DFT results

Crystal	Space group	Method	Density of electronic states at εF [per eV per atom]
Al6PdRhSr2	No. 166	DFT (r2SCAN)	0.40